| Compound | Symmetry | Case | Functional | Remark | Result |
|---|---|---|---|---|---|
| C₁₄H₈S₂ | P2₁/c, no. 14 | - | r²SCAN+D3(BJ) | - | shear modulus (VRH average) 4.90 GPa; VRH Young's modulus 12.91 GPa; Poisson's ratio (Voigt–Reuss–Hill average) 0.318 |
| Rb₂Mg₂AsSb | P4mm, no. 99 | - | N12 | - | shear modulus (VRH average) 14.68 GPa; VRH Young's modulus 35.21 GPa; elastic stiffness c11 54.99 GPa; elastic stiffness c12 6.97 GPa; elastic stiffness c13 10.35 GPa |
| Ca2AlNbO6 | Fm-3m | - | PBEsol | - | shear modulus (VRH average) 108.1 GPa; VRH Young's modulus 271.7 GPa; elastic stiffness c11 342.4 GPa; elastic stiffness c12 107.8 GPa; elastic stiffness c44 102.4 GPa |
| Zn₅S₂SeTe₂ | I-4m2, no. 119 | - | PET-OMat-S+D3(BJ) (machine-learned potential) | - | shear modulus (VRH average) 26.82 GPa; VRH Young's modulus 70.08 GPa; elastic stiffness c11 106.3 GPa; elastic stiffness c12 27.87 GPa; elastic stiffness c13 48.78 GPa; elastic stiffness c33 79.83 GPa |
| Zr2AuZn | P4/mmm | - | PET-MAD-S 1.6 (machine-learned potential) | - | shear modulus (VRH average) 26.88 GPa; VRH Young's modulus 74.42 GPa; elastic stiffness c11 119.6 GPa; elastic stiffness c12 98.23 GPa; elastic stiffness c13 101.0 GPa; elastic stiffness c33 129.5 GPa |
| Sc₅YN₆ | Pmmm, no. 47 | - | PET-OMAD-S (machine-learned potential) | - | shear modulus (VRH average) 153.5 GPa; VRH Young's modulus 364.5 GPa; Poisson's ratio (Voigt–Reuss–Hill average) 0.187; polycrystalline longitudinal sound velocity 9.203 km/s; polycrystalline shear wave velocity 5.708 km/s; θ_D from elastic constants 825.7 K |
| Zr3Fe2Rh | P4/mmm | - | SevenNet-l3i5 (machine-learned potential) | - | shear modulus (VRH average) 11.14 GPa; VRH Young's modulus 32.65 GPa; elastic stiffness c11 209.2 GPa; elastic stiffness c12 131.1 GPa; elastic stiffness c13 136.9 GPa; elastic stiffness c33 209.0 GPa |
| Co6Rh | C2/m | - | MACE-MPA-0 (machine-learned potential) | - | shear modulus (VRH average) 102.5 GPa; VRH Young's modulus 263.5 GPa; Poisson's ratio (Voigt–Reuss–Hill average) 0.286; polycrystalline longitudinal sound velocity 6.037 km/s; polycrystalline shear wave velocity 3.306 km/s; θ_D from elastic constants 485.5 K |
| TaNi₆Si | P4/mmm, no. 123 | - | PET-OMat-S (machine-learned potential) | - | shear modulus (VRH average) 91.86 GPa; VRH Young's modulus 241.8 GPa; elastic stiffness c11 312.8 GPa; elastic stiffness c12 170.4 GPa; elastic stiffness c13 178.6 GPa; elastic stiffness c33 294.1 GPa |
| MgNiO₂ | Pmmm, no. 47 | - | rigid-ion Morse (force field) | - | shear modulus (VRH average) 108.0 GPa; VRH Young's modulus 270.0 GPa; Poisson's ratio (Voigt–Reuss–Hill average) 0.250; polycrystalline longitudinal sound velocity 7.970 km/s; polycrystalline shear wave velocity 4.600 km/s; θ_D from elastic constants 721.6 K |
| Ti2CB | P-3m1 | - | SevenNet-0 (machine-learned potential) | - | shear modulus (VRH average) 120.8 GPa; VRH Young's modulus 309.6 GPa; elastic stiffness c11 376.1 GPa; elastic stiffness c12 122.0 GPa; elastic stiffness c13 194.2 GPa; elastic stiffness c33 364.7 GPa |
| AlOBr | Pmmn | - | PBEsol+D3(BJ) | - | shear modulus (VRH average) 44.08 GPa; VRH Young's modulus 107.3 GPa; Poisson's ratio (Voigt–Reuss–Hill average) 0.217 |
| half-Heusler ScNiSb | - | - | r2SCAN | - | shear modulus (VRH average) 73.48 GPa; VRH Young's modulus 180.9 GPa; elastic stiffness c11 216.1 GPa; elastic stiffness c12 60.05 GPa; elastic stiffness c44 70.60 GPa; maximum phonon frequency at Γ (simulation cell) 258.8 cm⁻¹ |
| Ce₄Pt₃GeIn₂ | Amm2, no. 38 | - | r2SCAN | - | shear modulus (VRH average) 37.00 GPa; VRH Young's modulus 98.52 GPa; Poisson's ratio (Voigt–Reuss–Hill average) 0.331; polycrystalline longitudinal sound velocity 3.764 km/s; polycrystalline shear wave velocity 1.891 km/s; θ_D from elastic constants 221.3 K |
| La2RhPt3Si4 | P-4m2 | - | HSE06 | - | shear modulus (VRH average) 74.97 GPa; VRH Young's modulus 194.3 GPa; elastic stiffness c11 259.3 GPa; elastic stiffness c12 93.82 GPa; elastic stiffness c13 122.2 GPa; elastic stiffness c33 234.8 GPa |
| Ba₃In₄O₉ | R-3, no. 148 | - | PBEsol | - | shear modulus (VRH average) 47.04 GPa; VRH Young's modulus 124.5 GPa; elastic stiffness c11 199.1 GPa; elastic stiffness c12 88.74 GPa; elastic stiffness c13 63.62 GPa |
| Hf₂ZrCo₃Zn₃In₃ | Imm2, no. 44 | - | PET-OMat-S (machine-learned potential) | - | shear modulus (VRH average) 38.41 GPa; VRH Young's modulus 104.3 GPa; maximum phonon frequency at Γ (simulation cell) 215.1 cm⁻¹; ΔH_mix relative to ZrCoZnIn (F-43m) and HfCoZnIn (F-43m) -0.216 meV/atom; Poisson's ratio (Voigt–Reuss–Hill average) 0.358; polycrystalline longitudinal sound velocity 4.203 km/s |
| Nb4Au3 | P6/mmm | - | PET-OMat-S (machine-learned potential) | - | shear modulus (VRH average) 52.53 GPa; VRH Young's modulus 143.1 GPa; elastic stiffness c11 249.3 GPa; elastic stiffness c12 170.3 GPa; elastic stiffness c13 103.0 GPa; elastic stiffness c33 309.1 GPa |
| Sn₆SiO₈ | F-43m, no. 216 | - | PBEsol | - | shear modulus (VRH average) 21.27 GPa; VRH Young's modulus 54.69 GPa; elastic stiffness c11 61.56 GPa; elastic stiffness c12 32.92 GPa |
| CdZn4SSe4 | I-4m2 | - | Stillinger-Weber (force field) | - | shear modulus (VRH average) 30.77 GPa; VRH Young's modulus 80.08 GPa; elastic stiffness c11 109.8 GPa; elastic stiffness c12 40.26 GPa; elastic stiffness c13 51.05 GPa; elastic stiffness c33 100.6 GPa |
| Gd₂VAsO₈ | Pmma, no. 51 | superlattice with 2/2 periodicity | PBEsol | - | shear modulus (VRH average) 48.99 GPa; VRH Young's modulus 130.8 GPa; largest single-site spin moment (m_max) 6.880 μ_B; Poisson's ratio (Voigt–Reuss–Hill average) 0.334; polycrystalline longitudinal sound velocity 5.815 km/s; polycrystalline shear wave velocity 2.900 km/s |
| Cs₂PdH₆ | Fm-3m, no. 225 | - | WC | - | shear modulus (VRH average) 5.86 GPa; VRH Young's modulus 15.33 GPa; elastic stiffness c11 21.59 GPa; elastic stiffness c12 9.20 GPa; elastic stiffness c44 5.64 GPa |
| Ba4FeCuO4F4 | Cmmm | - | SevenNet-l3i5 (machine-learned potential) | - | shear modulus (VRH average) 34.31 GPa; VRH Young's modulus 89.09 GPa; maximum phonon frequency at Γ (simulation cell) 479.8 cm⁻¹; ΔH_mix relative to Ba₂CuO₂F₂ (I4/mmm) and Ba₂FeO₂F₂ (I4/mmm) -1.568 meV/atom; Poisson's ratio (Voigt–Reuss–Hill average) 0.298; polycrystalline longitudinal sound velocity 4.581 km/s |
| B2 YRh | - | - | PET-OMAD-S (machine-learned potential) | - | shear modulus (VRH average) 31.32 GPa; VRH Young's modulus 85.85 GPa; elastic stiffness c11 142.4 GPa; elastic stiffness c12 94.39 GPa; elastic stiffness c44 37.41 GPa; Poisson's ratio (Voigt–Reuss–Hill average) 0.370 |
| BaCaIr3Rh | R-3m | - | PET-MAD-S 1.6 (machine-learned potential) | - | shear modulus (VRH average) 41.60 GPa; VRH Young's modulus 113.1 GPa; elastic stiffness c11 194.4 GPa; elastic stiffness c12 126.3 GPa; elastic stiffness c13 89.63 GPa; elastic stiffness c33 206.0 GPa |
| Ge₄Sn₂SeTe₅ | P3m1, no. 156 | - | MACE-MPA-0 (machine-learned potential) | - | shear modulus (VRH average) 12.86 GPa; VRH Young's modulus 33.53 GPa; elastic stiffness c11 65.17 GPa; elastic stiffness c12 20.00 GPa; elastic stiffness c13 20.30 GPa; elastic stiffness c33 27.80 GPa |
| NiFe₂TiO₆ | R3, no. 146 | - | rigid-ion Morse (force field) | - | shear modulus (VRH average) 105.9 GPa; VRH Young's modulus 272.3 GPa; elastic stiffness c11 365.9 GPa; elastic stiffness c12 149.8 GPa; elastic stiffness c13 133.8 GPa; elastic stiffness c33 339.4 GPa |
| LaFe₂Si | P6₃/mmc, no. 194 | - | PET-OMat-S (machine-learned potential) | - | shear modulus (VRH average) 37.87 GPa; VRH Young's modulus 100.1 GPa; elastic stiffness c11 198.9 GPa; elastic stiffness c12 79.10 GPa; elastic stiffness c13 41.79 GPa; elastic stiffness c33 141.7 GPa |
| LaYGa₂Ge₂ | P-3m1, no. 164 | - | PET-OMat-S (machine-learned potential) | doubtful: this method may have relaxed the cell to another structure than the given one | shear modulus (VRH average) 40.88 GPa; VRH Young's modulus 100.2 GPa; elastic stiffness c11 125.3 GPa; elastic stiffness c12 36.60 GPa; elastic stiffness c13 39.23 GPa; elastic stiffness c33 79.09 GPa |
| MgCd₄Hg₃Te₈ | P3m1, no. 156 | - | PET-MAD-S 1.6+D3(BJ) (machine-learned potential) | - | shear modulus (VRH average) 13.14 GPa; VRH Young's modulus 35.56 GPa; elastic stiffness c11 59.18 GPa; elastic stiffness c12 33.83 GPa; elastic stiffness c13 26.79 GPa; elastic stiffness c33 69.81 GPa |
| Cs2PbBr4 | C2/m | - | PET-MAD-S 1.6 (machine-learned potential) | - | shear modulus (VRH average) 8.34 GPa; VRH Young's modulus 21.32 GPa; Poisson's ratio (Voigt–Reuss–Hill average) 0.278; polycrystalline longitudinal sound velocity 2.412 km/s; polycrystalline shear wave velocity 1.338 km/s; θ_D from elastic constants 129.4 K |
| Be2C3 | Pnnm | - | PBEsol | - | shear modulus (VRH average) 105.3 GPa; VRH Young's modulus 255.2 GPa; Poisson's ratio (Voigt–Reuss–Hill average) 0.212; polycrystalline longitudinal sound velocity 11.38 km/s; polycrystalline shear wave velocity 6.880 km/s |